Simulation summary

Within DFT-r2SCAN, PaTc₂Ga intermetallic [#123] is found to have a resistivity times mean free path along worst axis of 7.58 ×10⁻¹⁶ Ω m². Within DFT-r2SCAN, MnFe2Ir5 [Pbam] is found to have a resistivity times mean free path along worst axis of 29.5 ×10⁻¹⁶ Ω m². Within DFT-r2SCAN, YSc₅Ni₆ intermetallic [#65] is found to have a resistivity times mean free path along worst axis of 9.17 ×10⁻¹⁶ Ω m². Within DFT-r2SCAN, Ti₅TaFe₆ intermetallic [#65] is found to have a resistivity times mean free path along worst axis of 14.1 ×10⁻¹⁶ Ω m² and a spin polarisation of current of 38 %. Ba₂MgZn₄Sn₃ intermetallic [#115] was studied in DFT-r2SCAN, where its resistivity times mean free path along worst axis equals 68.6 ×10⁻¹⁶ Ω m². Within DFT-r2SCAN, lead bismuth oxide (PbBi₂O₆) [#136] is found to have a resistivity times mean free path along worst axis of 57.5 ×10⁻¹⁶ Ω m². Within DFT-r2SCAN, Y2Mg3Ga4 [Cmce] is found to have a resistivity times mean free path along worst axis of 33.7 ×10⁻¹⁶ Ω m². copper indium tin selenide (Cu₂InSnSe₄) [#121] was studied in r2SCAN+rVV10, where its resistivity times mean free path along worst axis equals 79.7 ×10⁻¹⁶ Ω m². Within DFT-r2SCAN, Y₃ScZn₂ intermetallic [#123] is found to have a resistivity times mean free path along worst axis of 30.2 ×10⁻¹⁶ Ω m² and a spin polarisation of current of -3 %. Co₆Ni₈Pt intermetallic [#148] was studied in DFT-r2SCAN, where its resistivity times mean free path along worst axis equals 12.6 ×10⁻¹⁶ Ω m² and its spin polarisation of current equals 46 %. Li₃Mg₁₃ intermetallic [#38] was studied in DFT-r2SCAN, where its resistivity times mean free path along worst axis equals 15.9 ×10⁻¹⁶ Ω m². Within DFT-r2SCAN, Hf2MoGa [P4/mmm] is found to have a resistivity times mean free path along worst axis of 16.1 ×10⁻¹⁶ Ω m². Within DFT-r2SCAN, scandium carbide (Sc₃C₂) [#167] is found to have a resistivity times mean free path along worst axis of 36.6 ×10⁻¹⁶ Ω m² and a spin polarisation of current of 33 %. Within DFT-r2SCAN, La2Au5Zn3 [Ibam] is found to have a resistivity times mean free path along worst axis of 20.5 ×10⁻¹⁶ Ω m². Within DFT-r2SCAN, TiVCP [#186] is found to have a resistivity times mean free path along worst axis of 31.6 ×10⁻¹⁶ Ω m². BaMg₂NiGa intermetallic [#123] was studied in DFT-r2SCAN, where its resistivity times mean free path along worst axis equals 41.2 ×10⁻¹⁶ Ω m² and its spin polarisation of current equals 38 %. Within DFT-r2SCAN, indium hafnium sulfide (InHfS₂) [#160] is found to have a resistivity times mean free path along worst axis of 125 ×10⁻¹⁶ Ω m². Within DFT-r2SCAN, W5N6 [P63/mcm] is found to have a resistivity times mean free path along worst axis of 84.0 ×10⁻¹⁶ Ω m². yttrium palladium phosphide (YPdP) [#11] was studied in DFT-r2SCAN, where its resistivity times mean free path along worst axis equals 260 ×10⁻¹⁶ Ω m². barium magnesium gold germanide (Ba₂MgAu₄Ge₃) [#115] was studied in DFT-r2SCAN, where its resistivity times mean free path along worst axis equals 29.5 ×10⁻¹⁶ Ω m².